Simulation summary

r2SCAN meta-GGA gives tetragonal FeNi₄O₅ (I4/m, no. 87) a total magnetic moment per atom of 0.0 μB/atom.

r2SCAN meta-GGA predicts that cubic Ca₄P₆N₁₂S (I4̄3m, no. 217) has an atomic volume of 14 Å3/atom.

r2SCAN meta-GGA gives tetragonal CuCo₈ (I4/mmm, no. 139) an electric field gradient Vzz at Cu of -1.10 ×10²¹ V/m², a (Vxx − Vyy)/Vzz at the Cu site of 0.00, a Cu quadrupolar coupling magnitude of 5.84 MHz and a highest nuclear quadrupole resonance frequency of copper of 2.92 MHz.

r2SCAN meta-GGA gives rhombohedral CuRh₃Ca₂ (R3̄m, no. 166) an electric field gradient Vzz at Ca of -0.55 ×10²¹ V/m², a (Vxx − Vyy)/Vzz at the Ca site of 0.00, a Ca quadrupolar coupling magnitude of 0.543 MHz, a highest nuclear quadrupole resonance frequency of calcium of 0.116 MHz, an electric field gradient Vzz at Rh of 4.53 ×10²¹ V/m² and a (Vxx − Vyy)/Vzz at the Rh site of 0.67.

r2SCAN+rVV10 predicts that monoclinic BaSiS₃ (C2/c, no. 15) has a C46 of 0.1 GPa.

r2SCAN meta-GGA predicts that rhombohedral Tl₂SrSe₂O₈ (R3̄m, no. 166) has a m*_DOS (electrons) of 0.74 m₀, an effective density of states in the conduction band at 300 K of 1.6e+19 per cm³, an energy distance from the lowest conduction band to the next of 0.70 eV, an effective mass (holes) of 4.2 m₀, a valence-band density-of-states effective mass of 13 m₀ and a VB effective density of states at 300 K of 1.2e+21 per cm³.

r2SCAN+U, with HSE06's ε∞ predicts that monoclinic TaFeO₄ (P2₁/c, no. 14) has a highest zone-centre vibrational frequency including the LO shift of 872 1/cm and a greatest of the three principal refractive indices of 2.39.

r2SCAN meta-GGA gives triclinic V₃S₅ (P1, no. 1) a ΔE_hull of 56 meV per atom, a crystal binding energy relative to isolated atoms of 4.71 eV/atom and a crystal density of 3.82 g cm⁻³.

HSE06 hybrid DFT predicts that monoclinic AlGaMg₃BaGe₂O₁₀Cl₂ (P2₁, no. 4) has a calculated electronic band gap of 5.9 eV.

r2SCAN with HSE06 band edges predicts that molybdenum in an interstitial position (Moᵢ) in AlN (remark: further charges may be stable) has a transition level ε(+4/+3) measured from the VBM of 0.74 eV, a transition level ε(+4/+3) measured down from the CBM of 4.85 eV, a transition level ε(+3/+2) measured from the VBM of 2.24 eV, a transition level ε(+3/+2) measured down from the CBM of 3.36 eV, a transition level ε(+2/+1) measured from the VBM of 2.48 eV and a transition level ε(+2/+1) measured down from the CBM of 3.11 eV.

r2SCAN meta-GGA predicts that tetragonal BiPt₄Sr₂As₃ (P4̄m2, no. 115) has a 4d-projected local density of states at the Fermi level per eV per strontium atom of 0.31, a 5d-projected local density of states at the Fermi level per eV per platinum atom of 0.40, a 6s-projected local density of states at the Fermi level per eV per bismuth atom of 0.058, a 6p-projected local density of states at the Fermi level per eV per bismuth atom of 0.38, a 4s-projected local density of states at the Fermi level per eV per arsenic atom of 0.062 and a 4p-projected local density of states at the Fermi level per eV per arsenic atom of 0.46.

DFT (PBEsol) predicts that trigonal EuMg₂As₂ (P3̄m1, no. 164) ((0001) in-plane biaxial strain of -0.5%) has a frequency of the lowest Γ-point optical mode (negative values denote imaginary frequencies) of 104.9 1/cm.